Within r2SCAN+U, NiSnTeO₆ (#163) (300 K) is found to have a cubic forces at classical thermal displacements percent of harmonic of 13, a four phonon percent of heat carrying phonons scattering of 2 and a tunnelling percent of conductivity of 2.

Ba₂ZnRhO₆ (#225) (300 K) was studied in DFT (r2SCAN), where its cubic forces at classical thermal displacements percent of harmonic equals 20, its four phonon percent of heat carrying phonons scattering equals 14 and its tunnelling percent of conductivity equals 9.

Within DFT (r2SCAN), Sr₃GdRhO₆ (#167) (300 K) is found to have a cubic forces at classical thermal displacements percent of harmonic of 15, a four phonon percent of heat carrying phonons scattering of 5 and a tunnelling percent of conductivity of 8.

LiCaSb (#62) (600 K) was studied in DFT (r2SCAN), where its cubic forces at classical thermal displacements percent of harmonic equals 27, its four phonon percent of heat carrying phonons scattering equals 14 and its tunnelling percent of conductivity equals 8.

CoP2O6 (C2/c) (at 300 K) was studied in r2SCAN+U, where its cubic forces at classical thermal displacements percent of harmonic equals 13, its four phonon percent of heat carrying phonons scattering equals 15 and its tunnelling percent of conductivity equals 7.

Within r2SCAN+U, Y₂ZnMnO₆ (#14) (300 K) is found to have a cubic forces at classical thermal displacements percent of harmonic of 14, a four phonon percent of heat carrying phonons scattering of 7 and a tunnelling percent of conductivity of 10.

zircon-type HoVO₄ (600 K) was studied in DFT (r2SCAN), where its cubic forces at classical thermal displacements percent of harmonic equals 19, its four phonon percent of heat carrying phonons scattering equals 12 and its tunnelling percent of conductivity equals 12.

Within DFT (r2SCAN), LiH₂PO₄ (#33) (300 K) is found to have a cubic forces at classical thermal displacements percent of harmonic of 16.

Within DFT (r2SCAN), LN-type ZnSnO₃ (300 K) is found to have a cubic forces at classical thermal displacements percent of harmonic of 15, a four phonon percent of heat carrying phonons scattering of 14 and a tunnelling percent of conductivity of 5.

Within r2SCAN+U, MgCoF₆ (#148) (600 K) is found to have a cubic forces at classical thermal displacements percent of harmonic of 24, a four phonon percent of heat carrying phonons scattering of 20 and a tunnelling percent of conductivity of 13.

NaPrTe2 (Fd-3m) (at 300 K) was studied in r2SCAN+rVV10, where its cubic forces at classical thermal displacements percent of harmonic equals 23 and its four phonon percent of heat carrying phonons scattering equals 10.

Within DFT (r2SCAN), CsLuW₂O₈ (#13) (600 K) is found to have a cubic forces at classical thermal displacements percent of harmonic of 20, a four phonon percent of heat carrying phonons scattering of 18 and a tunnelling percent of conductivity of 35.

Within DFT (r2SCAN), LaZnPO (#129) (600 K) is found to have a cubic forces at classical thermal displacements percent of harmonic of 24, a four phonon percent of heat carrying phonons scattering of 12 and a tunnelling percent of conductivity of 5.

Sr6HfO8 (Fm-3m) (at 600 K) was studied in DFT (r2SCAN), where its cubic forces at classical thermal displacements percent of harmonic equals 23, its four phonon percent of heat carrying phonons scattering equals 10 and its tunnelling percent of conductivity equals 18.

Within DFT (r2SCAN), CdBeS₂ (#122) (600 K) is found to have a cubic forces at classical thermal displacements percent of harmonic of 27, a four phonon percent of heat carrying phonons scattering of 15 and a tunnelling percent of conductivity of 5.

Within DFT (r2SCAN), La2P4O13 (C2/c) (at 300 K) is found to have a cubic forces at classical thermal displacements percent of harmonic of 13.

B20 FeGe (P213) (at 600 K) was studied in DFT (r2SCAN), where its cubic forces at classical thermal displacements percent of harmonic equals 27, its four phonon percent of heat carrying phonons scattering equals 10 and its tunnelling percent of conductivity equals 10.

Pa₂N₃Cl (#12) (600 K) was studied in r2SCAN+rVV10, where its cubic forces at classical thermal displacements percent of harmonic equals 16, its four phonon percent of heat carrying phonons scattering equals 11 and its tunnelling percent of conductivity equals 11.

Within r2SCAN+rVV10, ZrTe₃ (#11) (300 K) is found to have a cubic forces at classical thermal displacements percent of harmonic of 19, a four phonon percent of heat carrying phonons scattering of 5 and a tunnelling percent of conductivity of 2.

Within r2SCAN+U, MgMnSnO₄ (#74) (300 K) is found to have a cubic forces at classical thermal displacements percent of harmonic of 17, a four phonon percent of heat carrying phonons scattering of 4 and a tunnelling percent of conductivity of 2.

Within r2SCAN+rVV10, Nd₄N₂Te₃ (#62) (300 K) is found to have a cubic forces at classical thermal displacements percent of harmonic of 15, a four phonon percent of heat carrying phonons scattering of 5 and a tunnelling percent of conductivity of 17.

Zn₄MnOS₄ (#8) (300 K) was studied in DFT (r2SCAN), where its cubic forces at classical thermal displacements percent of harmonic equals 21, its four phonon percent of heat carrying phonons scattering equals 12 and its tunnelling percent of conductivity equals 2.

TaMnIrAl (#216) (600 K) was studied in DFT (r2SCAN), where its cubic forces at classical thermal displacements percent of harmonic equals 14, its four phonon percent of heat carrying phonons scattering equals 6 and its tunnelling percent of conductivity equals 1.

La2ZnPdO6 (P21/c) (at 300 K) was studied in DFT (r2SCAN), where its cubic forces at classical thermal displacements percent of harmonic equals 16, its four phonon percent of heat carrying phonons scattering equals 6 and its tunnelling percent of conductivity equals 11.

inverse spinel CuFe2O4 (Imma) (at 300 K) was studied in r2SCAN+U, where its cubic forces at classical thermal displacements percent of harmonic equals 18, its four phonon percent of heat carrying phonons scattering equals 7 and its tunnelling percent of conductivity equals 3.

MgZn₂N₂ (#164) (300 K) was studied in DFT (r2SCAN), where its cubic forces at classical thermal displacements percent of harmonic equals 20, its four phonon percent of heat carrying phonons scattering equals 23 and its tunnelling percent of conductivity equals 14.

Sm₂O₃ (#164) (300 K) was studied in DFT (r2SCAN), where its cubic forces at classical thermal displacements percent of harmonic equals 15, its four phonon percent of heat carrying phonons scattering equals 13 and its tunnelling percent of conductivity equals 5.

Within r2SCAN+rVV10, Sr₂CuO₂I₂ (#139) (300 K) is found to have a cubic forces at classical thermal displacements percent of harmonic of 18, a four phonon percent of heat carrying phonons scattering of 5 and a tunnelling percent of conductivity of 3.

Within DFT (r2SCAN), Sr₃BCNCl₂ (#62) (600 K) is found to have a cubic forces at classical thermal displacements percent of harmonic of 25, a four phonon percent of heat carrying phonons scattering of 30 and a tunnelling percent of conductivity of 39.

Within r2SCAN+rVV10, Cs2Ag2ZrTe4 (C222) (at 300 K) is found to have a cubic forces at classical thermal displacements percent of harmonic of 22, a four phonon percent of heat carrying phonons scattering of 14 and a tunnelling percent of conductivity of 9.

Within DFT (r2SCAN), CdBeO₂ (#33) (600 K) is found to have a cubic forces at classical thermal displacements percent of harmonic of 23, a four phonon percent of heat carrying phonons scattering of 12 and a tunnelling percent of conductivity of 20.

Within r2SCAN+rVV10, CsPrHgSe₃ (#63) (300 K) is found to have a cubic forces at classical thermal displacements percent of harmonic of 23, a four phonon percent of heat carrying phonons scattering of 16 and a tunnelling percent of conductivity of 10.